Computed values

According to r2SCAN+rVV10, 2H-TaS$_2$ has an electron band mass of 2.50 m_0. According to r2SCAN+rVV10, CaRu2O6 [P-31m] has a largest local moment of 1.42 μ_B, a magnetization of 0.00 T and a FM stabilisation energy against the most favourable competing order of -162 meV per magnetic atom. At the r2SCAN+U fit to orders, Monte Carlo level, tetragonal Sr$_2$CrOsO$_6$ [P4/mcc] (transition: Néel) shows a T_N from exchange constants fitted to spin-configuration energies of 586 K. According to HSE06 + SOC, mobile holes (h⁺) in tetragonal LaAgF$_4$ [P4/mmm] (remark: The holes are so heavy that they may hop rather than move in bands, which the calculation assumes) has an absolute Seebeck coefficient S(T = 300 K) at doping level N = 1e+18 cm⁻³ of 811 uV/K, an absolute Seebeck coefficient S(T = 300 K) at doping level N = 1e+19 cm⁻³ of 613 uV/K, an absolute Seebeck coefficient S(T = 300 K) at doping level N = 1e+20 cm⁻³ of 415 uV/K and an absolute Seebeck coefficient S(T = 300 K) at doping level N = 1e+21 cm⁻³ of 221 uV/K. According to DFT (r2SCAN), YCoNi2 [R-3m] has a local magnetic moment on Ni of 0.44 μ_B. According to r2SCAN+rVV10, BiZn3O3F5 [P21/m] has a shear modulus μ of 43 GPa and an elastic modulus (E) of 116 GPa. At the hybrid DFT (HSE06) level, O in place of P at the interface of TiN(001) on InP(001) (1.43×10¹⁴ per cm²) (remark: a nearly equal site gives another shift; the reference site may not be converged; this method puts another site lower; a lone dopant may differ; an idealized interface; the same calculation in r2SCAN failed its lab check on Si and Ge) shows a segregation energy E$_{seg}$ from the InP interior of -1.60 eV. According to r2SCAN+rVV10, hexagonal GeSb4Te7 [P-3m1] has a lowest ω$_{opt}$(Γ) (< 0 if imaginary) of 11.25 cm^-1. At the DFT (r2SCAN) level, monoclinic K$_2$(O$_2$)F$_2$ [P2$_1$/c] shows a ΔE$_{hull}$ of 53 meV atom⁻¹, a cohesive energy of 3.43 eV/atom and a calculated density of 2.14 g/cm^3. According to r2SCAN with HSE06 band edges, a chlorine substitutional on oxygen in Rh$_2$O$_3$(II) (site 8d at 0.15 0.11 0.39, in the growth that favours it most) (remark: further charges may be stable) has a defect formation energy E^f for a mid-gap Fermi level of 2.44 eV. According to DFT (LDA), PtTe [R-3m] has a DOS within ~0.2 eV of E$_F$ of 0.459 states/eV per atom and a ⟨v$_F$⟩ of 8.309 10⁵ m/s. At the DFT (r2SCAN) level, CaNi2P4 [I4/mmm] shows a DOS at the Fermi level of 0.25 per eV per atom.